First-principles data

With DFT-PBEsol, we obtain for Cu3Au-type TiPt3 a cell volume (Z = 1) of 59.37 Å³.
Calculations on Co12Pd4N3 in I4/mmm, No. 139 with DFT-r2SCAN yield a conventional cell volume (Z = 2) of 420.3 Å³ and a volume per atom of 11.06 Å³.
With DFT-r2SCAN, we obtain for Ti2Sn in P63/mmc, No. 194 a volume of the conventional unit cell (12 atoms) of 224.6 Å³.
With DFT-HSE06, we obtain for AgIn2AsSe2 in I-4m2, No. 119 a volume of the conventional unit cell (Z = 2) of 340.0 Å³.
Calculations on CdHg4Zn3S8 in R3m, No. 160 with PET-OMat-S (machine-learned potential) yield a conventional cell volume (hexagonal axes) of 1162 Å³ and a number of formula units Z of 3.
Calculations on lithium aluminum selenide (LiAlSe2) in I-42d, No. 122 with HSEsol yield a unit cell volume (16 atoms) of 362.9 Å³ and a volume per atom of 22.68 Å³.
With DFT-PBEsol, we obtain for BaDy2NiO5 in Immm, No. 71 a cell volume of 237.7 Å³ and a number of formula units Z of 2.
With DFT-PBEsol, we obtain for Pb3Sn2S3Se2 in I4mm, No. 107 a unit cell volume of 519.6 Å³ and a number of atoms in the cell of 20.
Calculations on BaPbHf2S6 in P4/mmm, No. 123 with MACE-MPA-0 (machine-learned potential) yield a unit cell volume (10 atoms) of 245.3 Å³.
Calculations on ZnGaAlSe3Te in P1, No. 1 with DFT (LDA) yield a unit cell volume (Z = 1) of 170.1 Å³.
Calculations on RbFe2Te3 in Cmcm with r2SCAN+rVV10 yield a unit cell volume (24 atoms) of 753.6 Å³.
With optB86b-vdW, we obtain for silver carbonate (Ag2CO3) in P21/m, No. 11 a unit cell volume (12 atoms) of 150.1 Å³.
Calculations on rock-salt mercury polonide with r2SCAN+rVV10 yield a unit cell volume (Z = 4) of 238.5 Å³.
With DFT-r2SCAN, we obtain for Hf2CSn MAX phase a unit cell volume of 138.6 Å³, a number of formula units Z of 2 and a volume per atom of 17.32 Å³.
With DFT-HSE06, we obtain for Sr5Bi2OS in P4/mmm a cell volume of 284.0 Å³ and a number of formula units Z of 1.
With DFT (LDA), we obtain for cubic BaTiO3 in Pm-3m a unit cell volume of 61.07 Å³ and a number of atoms in the cell of 5.
With DFT-PBEsol, we obtain for InGaSb2 in Ima2 a unit cell volume of 1010 Å³, a number of formula units Z of 8 and a volume per atom of 31.57 Å³.
Calculations on Zn4Sn3GeN8 in P1, No. 1 with PET-OMat-S+D3(BJ) (machine-learned potential) yield a unit cell volume of 208.8 Å³, a number of formula units Z of 1 and a volume per atom of 13.05 Å³.
With r2SCAN+rVV10, we obtain for SrY3Se4 in Cmmm, No. 65 a volume of the conventional unit cell of 398.7 Å³, a number of formula units Z of 2 and a volume per atom of 24.92 Å³.
Calculations on ThSi2-type YSi2 in I41/amd with PET-OMAD-S (machine-learned potential) yield a volume of the conventional unit cell of 224.3 Å³, a number of formula units Z of 4 and a volume per atom of 18.69 Å³.
With DFT-PBEsol, we obtain for InAlP2 in P-4m2 a conventional cell volume of 91.00 Å³ and a number of formula units Z of 1.
Calculations on LaBi3Te6 in P21/m, No. 11 with r2SCAN+rVV10 yield a unit cell volume of 715.2 Å³ and a number of atoms in the cell of 20.
With DFT-PBEsol, we obtain for SrCaPtAu in F-43m, No. 216 a volume of the conventional unit cell (Z = 4) of 373.2 Å³ and a volume per atom of 23.32 Å³.
Calculations on Cs3Rb2CuBiSb in R3m, No. 160 with DFT-PBEsol yield a unit cell volume (hexagonal axes) of 994.6 Å³ and a number of atoms in the cell of 24.
With DFT-PBEsol, we obtain for Zr3N4 in R-3m a unit cell volume (hexagonal axes, 21 atoms) of 253.1 Å³.
With PET-MAD-S 1.6 (machine-learned potential), we obtain for LiLuS2 in R-3m, No. 166 a conventional cell volume (hexagonal axes) of 231.9 Å³ and a number of atoms in the cell of 12.
With r2SCAN+rVV10, we obtain for Sr4O2TeSe in P4mm, No. 99 a conventional cell volume (8 atoms) of 205.0 Å³.
With DFT-PBE, we obtain for PdNi3Si2 in P-3m1, No. 164 a conventional cell volume (Z = 1) of 71.40 Å³ and a volume per atom of 11.90 Å³.
Calculations on PdCo2Pt3Ni2 in P4mm, No. 99 with EAM (force field) yield a volume of the conventional unit cell of 102.6 Å³ and a number of formula units Z of 1.
With DFT-PBEsol, we obtain for Ba2SiVS6 in P-3m1, No. 164 a cell volume of 212.8 Å³, a number of atoms in the cell of 10 and a volume per atom of 21.28 Å³.
Calculations on CdHg5O6 in P-1, No. 2 with rev-vdW-DF2 yield a unit cell volume of 191.5 Å³ and a number of atoms in the cell of 12.
With DFT (LDA), we obtain for ordered Ga0.5In0.5As0.5Sb0.5 in R3m, No. 160 a unit-cell volume (hexagonal axes, 12 atoms) of 331.7 Å³.